Q: What does r2SCAN with spin–orbit coupling give for valence-band holes in monoclinic Ba2MgSi2O7?
A: The thermopower at 300 K for a doping level of 1e+18 cm⁻³ is 698 μV/K, the thermopower at 300 K for a doping level of 1e+19 cm⁻³ is 500 μV/K, the thermopower at 300 K for a doping level of 1e+20 cm⁻³ is 304 μV/K and the thermopower at 300 K for a doping level of 1e+21 cm⁻³ is 123 μV/K.

Task: estimate the HSE result for valence-band holes in TlHoSe2 (R-3m).
Answer: thermopower at 300 K for a doping level of 1e+18 cm⁻³ 331 μV/K, thermopower at 300 K for a doping level of 1e+19 cm⁻³ 150 μV/K and thermopower at 300 K for a doping level of 1e+20 cm⁻³ 43 μV/K

Q: What does HSE06 with spin–orbit coupling give for holes in CdZnSn2As4 (I-4)?
A: The thermopower at 300 K for a doping level of 1e+18 cm⁻³ is 436 μV/K, the thermopower at 300 K for a doping level of 1e+19 cm⁻³ is 245 μV/K, the thermopower at 300 K for a doping level of 1e+20 cm⁻³ is 96 μV/K and the thermopower at 300 K for a doping level of 1e+21 cm⁻³ is 39 μV/K.

Q: What does HSE06 with spin–orbit coupling give for electrons in the conduction band of ZnSeO3·H2O (P21/c)?
A: The thermopower at 300 K for a doping level of 1e+18 cm⁻³ is -723 μV/K, the thermopower at 300 K for a doping level of 1e+19 cm⁻³ is -525 μV/K, the thermopower at 300 K for a doping level of 1e+20 cm⁻³ is -329 μV/K and the thermopower at 300 K for a doping level of 1e+21 cm⁻³ is -148 μV/K.